Within DFT (PBEsol), TiRuCuSn [I-4m2] is found to have a unit cell volume of 120.5 Å³ and a number of atoms in the cell of 8.